First-principles data

Q: What does r2SCAN with HSE06 band edges give for the Oᵢ defect in La₆MoO₁₂ in R3̄, No. 148 (Δμ at the growth limit of lowest defect ΔHf)?
A: The midgap formation energy is 1.92 eV.

Task: estimate the r2SCAN with HSE06 band edges result for the Al(Ga) defect in SrGaAlS₄ in P4/nbm, No. 125 (Δμ at the growth limit of lowest defect ΔHf).
Answer: midgap formation energy -0.06 eV

Task: estimate the r2SCAN with HSE06 band edges result for C on P's site in YZnPO in R-3m (in the growth that favours it most).
Answer: midgap formation energy 1.42 eV

Task: estimate the r2SCAN with HSE06 band edges result for Cu on Zn's site in Zn3O(SO4)2 in P21/m (site 2a at 0 0 0, in the growth that favours it most).
Answer: midgap formation energy 0.21 eV

Q: What does r2SCAN with HSE06 band edges give for the Se(P) defect in Ag₂P₃ in C2/m, No. 12 (Wyckoff position 8j (0.17, 0.38, 0.68), chemical potential limit giving the lowest defect formation energy)?
A: The midgap formation energy is 1.02 eV.

Q: What does r2SCAN with HSE06 band edges give for the V(Sn) defect in olivine-type Mg₂SnS₄ (Δμ at the growth limit of lowest defect ΔHf) (remark: further charges may be stable)?
A: The midgap formation energy is 2.58 eV.

Q: What does r2SCAN+rVV10 with HSE06 band edges give for the Sb(Te) defect in BaPdTe in I4₁md, No. 109 (Δμ at the growth limit of lowest defect ΔHf) (remark: further charges may be stable)?
A: The midgap formation energy is 1.01 eV.

Q: What does r2SCAN with HSE06 band edges give for the N(O) defect in Mg₂ZnO₃ in P3̄m1, No. 164 (2d (1/3, 2/3, z) with z = 0.83, growth limit where the defect's ΔHf is lowest)?
A: The midgap formation energy is 2.48 eV.

Q: What does r2SCAN with HSE06 band edges give for the C(O) defect in hexagonal Dy₂O₃ (lattice site 1a (0 0 0), growth environment most favourable for its incorporation) (remark: further charges may be stable)?
A: The midgap formation energy is 2.84 eV.

Task: estimate the r2SCAN+rVV10 with HSE06 band edges result for the Hᵢ defect in Ge₃F₈ in P2₁/c, No. 14 (Δμ at the growth limit of lowest defect ΔHf).
Answer: midgap formation energy 1.39 eV

Task: estimate the r2SCAN+rVV10 with HSE06 band edges result for the Ca(Er) defect in spinel Er₂MgSe₄ (Δμ at the growth limit of lowest defect ΔHf) (remark: further charges may be stable).
Answer: midgap formation energy 0.51 eV

Task: estimate the r2SCAN+rVV10 with HSE06 band edges result for S vacancy in InGeS3 in P-31m (in the growth that favours it most).
Answer: midgap formation energy 1.00 eV

Task: estimate the r2SCAN with HSE06 band edges result for the Hᵢ defect in MgCN₂ in R3̄m, No. 166 (Δμ at the growth limit of lowest defect ΔHf).
Answer: midgap formation energy 2.61 eV

Q: What does r2SCAN+rVV10 with HSE06 band edges give for the Sb(Al) defect in In₃AlSb₄ in P4̄3m, No. 215 (Δμ at the growth limit of lowest defect ΔHf)?
A: The midgap formation energy is 1.27 eV.

Task: estimate the r2SCAN+rVV10 with HSE06 band edges result for the La(Bi) defect in BiI₃ in P3̄1m, No. 162 (atomic chemical potentials pinned by the products of host decomposition) (remark: further charges may be stable).
Answer: midgap formation energy 0.32 eV

Q: What does r2SCAN with HSE06 band edges give for O on N's site in Si2ON2 in Cmc21 (in the growth that favours it most) (remark: further charges may be stable)?
A: The midgap formation energy is 1.34 eV.

Q: What does r2SCAN with HSE06 band edges give for the V(In) defect in InGa₃N₄ in Cm, No. 8 (atomic chemical potentials pinned by the products of host decomposition) (remark: further charges may be stable)?
A: The midgap formation energy is 5.80 eV.

Q: What does r2SCAN with HSE06 band edges give for the C(Si) defect in Ho₂Si₄CN₆ in P2₁/c, No. 14 (at (0.5, 0.52, 0.25), Wyckoff 4e, for the growth condition that minimizes the defect's E_f)?
A: The midgap formation energy is 3.71 eV.

Task: estimate the r2SCAN+rVV10 with HSE06 band edges result for Ni on Sn's site in AgCuZnSnSe4 in I-4 (in the growth that favours it most) (remark: further charges may be stable).
Answer: midgap formation energy 1.16 eV